DFT results

With r²SCAN+U, we obtain for Mg₂MnMoO₆ (space group P1) a unit cell volume of 105.1 Å³, a number of formula units Z of 1 and a volume per atom of 10.51 Å³.
Calculations on Na2GeTeO6 (space group P-31c) with HSE06+D3 yield a unit cell volume (Z = 2) of 231.2 Å³.
Calculations on Ba₂SrAg₃O₆ (space group C2/m) with GGA-PBEsol (remark: doubtful: it relaxed to a cell whose proportions differ from the given one's by over 8%) yield a unit cell volume (Z = 2) of 376.8 Å³.
Calculations on K₂AuAs (space group Cmcm) with HSE yield a unit cell volume (Z = 4) of 482.1 Å³.
Calculations on Cd₆SeS₅ (space group P6̄2m) with HSE yield a unit cell volume of 252.5 Å³ and a number of atoms in the cell of 12.
Calculations on Fe₃Co (space group Pmma) with EAM (force field) yield a unit cell volume (Z = 2) of 92.42 Å³.
Calculations on Sc2Au3In (space group P-3m1) with GGA-PBEsol yield a unit cell volume (Z = 2) of 226.1 Å³.
With PET-OMat-S (machine-learned potential), we obtain for Rb2ScCl5 (space group P4/mmm) a unit cell volume (8 atoms) of 275.4 Å³ and a volume per atom of 34.43 Å³.
With PET-MAD-S 1.6 (machine-learned potential), we obtain for Ag₃VS₂Te₂ (space group Cmm2) a unit cell volume (Z = 2) of 479.8 Å³.
Calculations on ZrBi (space group P6₃/mmc) with LDA yield a unit cell volume of 203.5 Å³ and a number of formula units Z of 4.
Calculations on Ti₄NbC₃N₂ (space group R3̄m) with r²SCAN yield a unit cell volume (hexagonal axes) of 303.3 Å³ and a number of formula units Z of 3.
Calculations on La-123 (Ba₂LaCu₃O₇) with GGA-PBEsol yield a unit cell volume of 176.8 Å³ and a number of formula units Z of 1.
With PET-MAD-S 1.6 (machine-learned potential), we obtain for GeSi₂N₄ (space group Pm) a unit cell volume of 153.9 Å³, a number of atoms in the cell of 14 and a volume per atom of 10.99 Å³.
Calculations on OsSi₇O₁₆ (space group P1) with r²SCAN yield a unit cell volume (24 atoms) of 361.9 Å³.
With vdW-DF2, we obtain for Hf₂PdPt₃Au₂ (space group C222) a unit cell volume (Z = 2) of 295.8 Å³.
Calculations on Fe3TaO6 (space group P1) with r²SCAN+U yield a unit cell volume of 110.2 Å³ and a number of formula units Z of 1.
Calculations on FeTaTe₃ (space group P2₁/m) with HSE06+D3(BJ) yield a unit cell volume of 246.8 Å³ and a number of atoms in the cell of 10.
Calculations on InAlBSb₃ (space group Pmn2₁) with GGA-PBEsol yield a unit cell volume (Z = 2) of 317.8 Å³.
With r²SCAN, we obtain for CsCl-type MgAg a unit cell volume (2 atoms) of 36.19 Å³.
With r²SCAN, we obtain for YPdZnGa2 (space group I-4m2) a unit cell volume of 181.0 Å³ and a number of atoms in the cell of 10.
With SevenNet-l3i5 (machine-learned potential), we obtain for LiO₈ (space group F222) a unit cell volume of 356.3 Å³, a number of formula units Z of 4 and a volume per atom of 9.896 Å³.
With r²SCAN, we obtain for LaMg₁₁ (space group I4₁/amd) a unit cell volume of 1175 Å³, a number of formula units Z of 4 and a volume per atom of 24.48 Å³.
Calculations on SiO2 (space group P6222) with LDA yield a unit cell volume (Z = 3) of 120.7 Å³ and a volume per atom of 13.41 Å³.
Calculations on TiRhSn (space group F4̄3m) with GGA-PBE yield a unit cell volume of 235.9 Å³ and a number of formula units Z of 4.